compound & space group & functional & result \\
\hline
Sn4SiGe5 & R3m & GFN1-xTB (tight binding) & unit-cell volume (hexagonal axes) 816.4 Å³; number of atoms in the cell 30 \\
cubic Ni7Ag & Fm-3m & r²SCAN+rVV10 & unit-cell volume (Z = 4) 359.7 Å³ \\
PtBe2Al & Fm-3m & r²SCAN & unit-cell volume (Z = 4) 179.7 Å³; volume per atom 11.23 Å³ \\
tetragonal Hf2NbAg & P4/mmm & HSE & unit-cell volume 80.31 Å³; number of formula units Z 1; volume per atom 20.08 Å³ \\
orthorhombic ThO(CO3) & Amm2 & HSE & unit-cell volume (12 atoms) 140.4 Å³ \\
SrCa2N2 & P-3m1 & r²SCAN+SOC & unit-cell volume (Z = 1) 92.25 Å³; volume per atom 18.45 Å³ \\
tetragonal CdHgO2 & I-42d & r²SCAN & unit-cell volume (16 atoms) 275.7 Å³; volume per atom 17.23 Å³ \\
hexagonal WMoN2 & P6_3/mmc & MACE-MPA-0 (machine-learned potential) & unit-cell volume 79.44 Å³; number of formula units Z 2 \\